First-principles data

We ran Stillinger-Weber (force field) on Zn4S3Te (Cm) and found that its unit cell volume is 355.1 Å³, its number of atoms in the cell is 16 and its volume per atom is 22.20 Å³.
When MgCN2 (R-3m) is calculated with GGA-PBEsol, the cell volume V (hexagonal axes) is 129.9 Å³ and the number of atoms in the cell is 12.
We ran GGA-PBEsol on HfTiPd (Pnma) and found that its cell volume V (12 atoms) is 214.4 Å³.
We ran vdW-DF-cx on Tl2SbF5 (Fmm2) and found that its cell volume (32 atoms) is 644.5 Å³.
We ran r²SCAN on potassium trifluorostannate(II) (P2_1/m) and found that its unit cell volume is 197.0 Å³ and its number of atoms in the cell is 10.
We ran r²SCAN on Fe6Zn2B (Fm-3m) and found that its conventional cell volume is 418.3 Å³ and its number of formula units Z is 4.
When CaAlON (P3m1) is calculated with r²SCAN, the cell volume (Z = 1) is 49.08 Å³ and the volume per atom is 12.27 Å³.
When Pt3Si (I4/mcm) is calculated with r2SCAN+SOC, the cell volume V is 235.2 Å³ and the number of atoms in the cell is 16.
When RuIn3 (P4_2/mnm) is calculated with MACE-MPA-0 (machine-learned potential), the unit cell volume is 364.2 Å³, the number of formula units Z is 4 and the volume per atom is 22.76 Å³.
When alpha-quartz SiO2 (P3121) is calculated with Tersoff (force field), the unit cell volume is 123.6 Å³, the number of atoms in the cell is 9 and the volume per atom is 13.74 Å³.
When fluorite-type LuH2 (Fm-3m) is calculated with DFT-LDA, the cell volume (12 atoms) is 119.1 Å³.
We ran MACE-MPA-0 (machine-learned potential) on MnFePtNi5 (Pmmm) and found that its conventional cell volume is 96.15 Å³ and its number of formula units Z is 1.
When copper trifluoride (C2/m) is calculated with r2SCAN+D3(BJ), the unit-cell volume is 190.5 Å³, the number of formula units Z is 4 and the volume per atom is 11.91 Å³.
When Pd4Au3Ag2In3 (Imm2) is calculated with MACE-MPA-0 (machine-learned potential), the conventional cell volume is 424.9 Å³ and the number of formula units Z is 2.
When AgZr4Se8 (R-3m) is calculated with r2SCAN+rVV10, the unit cell volume (hexagonal axes) is 989.4 Å³ and the number of formula units Z is 3.
We ran r²SCAN on CaNi2In9 (P6/mmm) and found that its conventional cell volume is 279.5 Å³, its number of atoms in the cell is 12 and its volume per atom is 23.29 Å³.
We ran r²SCAN on Ba3NbSn2O9 (P-3m1) and found that its volume of the conventional unit cell is 219.2 Å³, its number of formula units Z is 1 and its volume per atom is 14.61 Å³.
When Cu3Ag4AuAl (Cm) is calculated with EAM (force field), the unit cell volume is 278.7 Å³ and the number of atoms in the cell is 18.
We ran r²SCAN on BaSrTiO4 (P2_1) and found that its unit cell volume (Z = 2) is 267.4 Å³ and its volume per atom is 19.10 Å³.
When SnGe3O8 (R-3) is calculated with rigid-ion Morse (force field), the conventional cell volume (hexagonal axes) is 341.6 Å³ and the number of formula units Z is 3.
We ran MACE-MPA-0 (machine-learned potential) on MnAu4 (C2/m) (remark: not the ground state) and found that its unit-cell volume is 175.4 Å³ and its number of atoms in the cell is 10.
We ran GGA-PBEsol on Mg3Zn5S3O2SeTe2 (Pmm2) and found that its unit cell volume (16 atoms) is 324.6 Å³.
When AuInSn2 (P4mm) is calculated with r2SCAN-L, the unit cell volume is 97.84 Å³ and the number of atoms in the cell is 4.
We ran DFT-LDA on NbWMoSe6 (P3m1) and found that its unit-cell volume is 177.6 Å³ and its number of atoms in the cell is 9.